{"formula": "Sr2GeS4", "sg": "Pnma", "xc": "r2SCAN+rVV10 shifted to the HSE06 gap", "n_∞": 2.22, "electronic contribution to the dielectric constant": 4.95, "real refractive index (589 nm)": 2.31, "birefringence Δn at long wavelengths": 0.051, "refractive-index anisotropy at 589 nm": 0.067, "Abbe value": 18}
{"formula": "CuAu2F12", "sg": "C2/c", "xc": "r2SCAN shifted to the HSE06 gap", "n_∞": 1.86, "electronic contribution to the dielectric constant": 3.47, "real refractive index (589 nm)": 1.93, "birefringence Δn at long wavelengths": 0.069, "refractive-index anisotropy at 589 nm": 0.089, "Abbe value": 17}
{"formula": "Tl3Pu3TiS8", "sg": "R-3m", "xc": "r2SCAN+rVV10 shifted to the HSE06 gap", "n_∞": 2.86, "electronic contribution to the dielectric constant": 8.18, "real refractive index (589 nm)": 3.19, "birefringence Δn at long wavelengths": 0.384, "refractive-index anisotropy at 589 nm": 0.449, "direct absorption edge (α = 1 μm⁻¹) [eV]": 1.38}
{"formula": "Tl3Pr2NdTe6", "sg": "C2/m", "xc": "r2SCAN+rVV10 shifted to the HSE06 gap", "n_∞": 2.99, "electronic contribution to the dielectric constant": 8.96, "real refractive index (589 nm)": 3.55, "birefringence Δn at long wavelengths": 0.008, "refractive-index anisotropy at 589 nm": 0.007, "direct absorption edge (α = 1 μm⁻¹) [eV]": 2.18}
{"formula": "C9H17B10NO", "sg": "P-1", "xc": "r2SCAN+rVV10 shifted to the HSE06 gap", "n_∞": 1.78, "electronic contribution to the dielectric constant": 3.16, "real refractive index (589 nm)": 1.82, "birefringence Δn at long wavelengths": 0.208, "refractive-index anisotropy at 589 nm": 0.242, "Abbe value": 28}
{"formula": "PuSb4O12", "sg": "Im-3", "xc": "r2SCAN shifted to the HSE06 gap", "n_∞": 2.00, "electronic contribution to the dielectric constant": 4.00, "real refractive index (589 nm)": 2.05, "Abbe value": 25, "direct absorption edge (α = 1 μm⁻¹) [eV]": 3.78, "theoretical excess of the optical onset over the energy gap [eV]": 0.37}
{"formula": "SrPbZn2F8", "sg": "I-4", "xc": "r2SCAN shifted to the HSE06 gap", "n_∞": 1.58, "electronic contribution to the dielectric constant": 2.48, "real refractive index (589 nm)": 1.59, "birefringence Δn at long wavelengths": 0.003, "refractive-index anisotropy at 589 nm": 0.003, "Abbe value": 54}
{"formula": "Rb2Se2O7", "sg": "C2/c", "xc": "r2SCAN shifted to the HSE06 gap", "n_∞": 1.63, "electronic contribution to the dielectric constant": 2.66, "real refractive index (589 nm)": 1.65, "birefringence Δn at long wavelengths": 0.013, "refractive-index anisotropy at 589 nm": 0.013, "Abbe value": 49}
{"formula": "Nb2FeRuSb2", "sg": "Pm", "xc": "r2SCAN shifted to the HSE06 gap", "n_∞": 4.35, "electronic contribution to the dielectric constant": 18.9, "real refractive index (589 nm)": 6.28, "birefringence Δn at long wavelengths": 0.021, "refractive-index anisotropy at 589 nm": 0.088, "direct absorption edge (α = 1 μm⁻¹) [eV]": 1.92}
{"formula": "KSnS4", "sg": "P21/c", "xc": "r2SCAN+rVV10 shifted to the HSE06 gap", "n_∞": 2.28, "electronic contribution to the dielectric constant": 5.21, "real refractive index (589 nm)": 2.45, "birefringence Δn at long wavelengths": 0.195, "refractive-index anisotropy at 589 nm": 0.238, "direct absorption edge (α = 1 μm⁻¹) [eV]": 2.55}
{"formula": "Rb3MoF8", "sg": "Cmc21", "xc": "r2SCAN+U shifted to the HSE06 gap", "n_∞": 1.56, "electronic contribution to the dielectric constant": 2.43, "real refractive index (589 nm)": 1.58, "birefringence Δn at long wavelengths": 0.017, "refractive-index anisotropy at 589 nm": 0.018, "direct absorption edge (α = 1 μm⁻¹) [eV]": 3.00}
{"formula": "CaMn2O4", "sg": "Cmcm", "xc": "r2SCAN+U shifted to the HSE06 gap", "n_∞": 2.40, "electronic contribution to the dielectric constant": 5.78, "birefringence Δn at long wavelengths": 0.323, "refractive-index anisotropy at 589 nm": 1.401, "direct absorption edge (α = 1 μm⁻¹) [eV]": 1.63, "theoretical excess of the optical onset over the energy gap [eV]": 0.00, "experimental value": "CaMn2O4 (marokite, Pbcm): refractive index = 2.42 (at 589 nm, middle principal value, approximate)"}
{"formula": "Tl2HfO3", "sg": "P21/m", "xc": "r2SCAN+rVV10 shifted to the HSE06 gap", "n_∞": 2.56, "electronic contribution to the dielectric constant": 6.53, "real refractive index (589 nm)": 2.93, "birefringence Δn at long wavelengths": 0.443, "refractive-index anisotropy at 589 nm": 0.917, "direct absorption edge (α = 1 μm⁻¹) [eV]": 2.40}
{"formula": "Ba2ZnZrTe5", "sg": "Cmc21", "xc": "r2SCAN+rVV10 shifted to the HSE06 gap", "n_∞": 3.06, "electronic contribution to the dielectric constant": 9.36, "real refractive index (589 nm)": 4.01, "birefringence Δn at long wavelengths": 0.285, "refractive-index anisotropy at 589 nm": 0.592, "direct absorption edge (α = 1 μm⁻¹) [eV]": 0.96}
{"formula": "AuIn5Se8", "sg": "C2", "xc": "r2SCAN+rVV10 shifted to the HSE06 gap", "n_∞": 2.84, "electronic contribution to the dielectric constant": 8.06, "real refractive index (589 nm)": 3.15, "birefringence Δn at long wavelengths": 0.083, "refractive-index anisotropy at 589 nm": 0.083, "direct absorption edge (α = 1 μm⁻¹) [eV]": 0.86}
{"formula": "RbLiPdF6", "sg": "P312", "xc": "r2SCAN shifted to the HSE06 gap", "n_∞": 1.56, "electronic contribution to the dielectric constant": 2.43, "real refractive index (589 nm)": 1.58, "birefringence Δn at long wavelengths": 0.020, "refractive-index anisotropy at 589 nm": 0.023, "Abbe value": 32}
{"formula": "SnSb6Te10", "sg": "R-3m", "xc": "r2SCAN+rVV10 shifted to the HSE06 gap", "n_∞": 6.40, "electronic contribution to the dielectric constant": 40.9, "real refractive index (589 nm)": 4.74, "birefringence Δn at long wavelengths": 0.548, "refractive-index anisotropy at 589 nm": 0.861, "direct absorption edge (α = 1 μm⁻¹) [eV]": 0.54}
{"formula": "C2H12N2O16S3U2", "sg": "P1", "xc": "r2SCAN+rVV10 shifted to the HSE06 gap", "n_∞": 1.68, "electronic contribution to the dielectric constant": 2.82, "real refractive index (589 nm)": 1.70, "birefringence Δn at long wavelengths": 0.047, "refractive-index anisotropy at 589 nm": 0.044, "Abbe value": 37}
{"formula": "glaserite-type Rb3Lu(PO4)2", "xc": "r2SCAN shifted to the HSE06 gap", "n_∞": 1.63, "electronic contribution to the dielectric constant": 2.66, "real refractive index (589 nm)": 1.64, "birefringence Δn at long wavelengths": 0.011, "refractive-index anisotropy at 589 nm": 0.012, "Abbe value": 70}
{"formula": "LiCa2AuN2", "sg": "P42/mnm", "xc": "r2SCAN shifted to the HSE06 gap", "n_∞": 2.62, "electronic contribution to the dielectric constant": 6.84, "real refractive index (589 nm)": 3.31, "birefringence Δn at long wavelengths": 0.151, "refractive-index anisotropy at 589 nm": 0.677, "direct absorption edge (α = 1 μm⁻¹) [eV]": 1.93}
{"formula": "C18H15BrF3NO", "sg": "P1", "xc": "r2SCAN+rVV10 shifted to the HSE06 gap", "n_∞": 1.74, "electronic contribution to the dielectric constant": 3.01, "real refractive index (589 nm)": 1.78, "birefringence Δn at long wavelengths": 0.276, "refractive-index anisotropy at 589 nm": 0.315, "Abbe value": 24}
{"formula": "Ag2Sn3Te4", "sg": "C2/m", "xc": "r2SCAN+rVV10 shifted to the HSE06 gap", "n_∞": 5.04, "electronic contribution to the dielectric constant": 25.4, "real refractive index (589 nm)": 4.73, "birefringence Δn at long wavelengths": 0.940, "refractive-index anisotropy at 589 nm": 0.304, "direct absorption edge (α = 1 μm⁻¹) [eV]": 0.89}
{"formula": "C32H32CuN2O10", "sg": "P-1", "xc": "r2SCAN+rVV10 shifted to the HSE06 gap", "n_∞": 1.75, "electronic contribution to the dielectric constant": 3.05, "real refractive index (589 nm)": 1.80, "birefringence Δn at long wavelengths": 0.316, "refractive-index anisotropy at 589 nm": 0.379, "Abbe value": 20}
{"formula": "CaIBr", "sg": "P21/m", "xc": "r2SCAN+rVV10 shifted to the HSE06 gap", "n_∞": 1.84, "electronic contribution to the dielectric constant": 3.38, "real refractive index (589 nm)": 1.88, "birefringence Δn at long wavelengths": 0.024, "refractive-index anisotropy at 589 nm": 0.026, "Abbe value": 28}